DFT results

r²SCAN run on GaTi₂SiN₅ (space group P2₁/c) finished: volume of the conventional unit cell (36 atoms) = 380.9 Å³
r²SCAN run on EuMgAsF (space group P4/nmm) finished: volume of the conventional unit cell = 161.8 Å³, number of formula units Z = 2
GFN1-xTB (tight binding) run on AlB₃As₄ (space group Imm2) (remark: doubtful: it relaxed to a cell whose proportions differ from the given one's by over 8%) finished: unit-cell volume = 266.5 Å³, number of atoms in the cell = 16
GGA-PBE run on MgRuP2 (space group R3m) finished: volume of the conventional unit cell (hexagonal axes, Z = 3) = 250.2 Å³
PET-OMat-S (machine-learned potential) run on AuSb₂ (space group Fm3̄m) finished: volume of the unit cell (12 atoms) = 324.3 Å³
MACE-MPA-0+D3(BJ) (machine-learned potential) run on RbCdIrBr₄Cl₂ (space group C2) finished: cell volume = 582.5 Å³, number of formula units Z = 2
r²SCAN+U run on MnFe₃In₄O₁₂ (space group Pmmn) finished: unit cell volume (Z = 2) = 471.2 Å³, volume per atom = 11.78 Å³
GGA-PBE run on IrTe₆Br₃ (space group R3̄c) finished: unit-cell volume (hexagonal axes) = 2112 Å³, number of formula units Z = 6, volume per atom = 35.20 Å³
r²SCAN run on Pt₂GeSi (space group Pmn2₁) finished: cell volume = 126.0 Å³, number of atoms in the cell = 8, volume per atom = 15.75 Å³
r²SCAN+rVV10 run on Zr₂GaB (space group R3̄m) finished: cell volume (hexagonal axes) = 210.7 Å³, number of formula units Z = 3
SevenNet-l3i5 (machine-learned potential) run on HfTe₃Se (space group Ama2) finished: cell volume V = 624.0 Å³, number of atoms in the cell = 20
r²SCAN run on LaCuS₂ (space group P4̄2₁m) finished: volume of the conventional unit cell (8 atoms) = 186.2 Å³, volume per atom = 23.27 Å³
r²SCAN+rVV10 run on Cs₂Sr₃Ti₄O₁₁(OH)₂ (space group Fmm2) finished: conventional cell volume = 1248 Å³, number of formula units Z = 4
r²SCAN run on Ta₄InSe₄S₄ (space group F4̄3m) finished: cell volume (Z = 4) = 1149 Å³
PET-OMAD-S (machine-learned potential) run on Ge₃C (space group Cm) finished: cell volume (Z = 4) = 268.8 Å³
r²SCAN run on BaAcAl4 (space group P6/mmm) finished: cell volume V = 179.3 Å³, number of atoms in the cell = 6
r²SCAN run on CsAgF₃ (space group Pm3̄m) finished: unit cell volume = 86.25 Å³, number of atoms in the cell = 5, volume per atom = 17.25 Å³
r²SCAN+U run on NaFe11O16 (space group P2/m) finished: unit cell volume = 300.4 Å³, number of atoms in the cell = 28
r²SCAN run on Sr₂Ir₁₂Si₇ (space group P3̄) finished: unit cell volume (21 atoms) = 321.9 Å³, volume per atom = 15.33 Å³
GGA-PBEsol run on GdCo2B2C (space group I4/mmm) finished: unit cell volume (12 atoms) = 126.3 Å³
GGA-PBE run on Fe4P (space group Pm-3m) (remark: doubtful) finished: cell volume V (5 atoms) = 71.93 Å³
SevenNet-0 (machine-learned potential) run on RbYIn₂Cl₆ (space group R3) finished: volume of the conventional unit cell (hexagonal axes) = 1046 Å³, number of atoms in the cell = 30
r²SCAN run on BaY₃InSi₂ (space group Pmc2₁) finished: cell volume V (Z = 10) = 1979 Å³, volume per atom = 28.27 Å³
LDA run on HfV₃P₂ (space group I4mm) finished: volume of the conventional unit cell (Z = 2) = 160.8 Å³
r²SCAN run on Li₄SnS₄ (space group I4₁) finished: unit cell volume (Z = 4) = 736.9 Å³, volume per atom = 20.47 Å³
r²SCAN run on Co₄OsPt₃ (space group P6̄m2) finished: cell volume V (8 atoms) = 105.8 Å³, volume per atom = 13.22 Å³
GGA-PBEsol run on Ni2GaAl2 (space group P3m1) finished: volume of the conventional unit cell = 67.62 Å³, number of atoms in the cell = 5, volume per atom = 13.52 Å³
GGA-PBE run on GaAl2P3 (space group I-4m2) finished: cell volume (Z = 2) = 252.7 Å³
MACE-MPA-0 (machine-learned potential) run on Co2PdNi2 (space group I4/mmm) finished: unit-cell volume (10 atoms) = 119.3 Å³, volume per atom = 11.93 Å³
GGA-PBEsol run on Ni₇PtCu (space group Fmm2) finished: volume of the conventional unit cell (36 atoms) = 397.9 Å³
GGA-PBEsol run on RhCo₂Ni₂Al₅ (space group P4/mmm) finished: unit-cell volume = 118.4 Å³, number of formula units Z = 1
GGA-PBEsol run on Ag₃CuPd₂Sn₂ (space group Pm) finished: unit cell volume = 132.1 Å³, number of formula units Z = 1, volume per atom = 16.52 Å³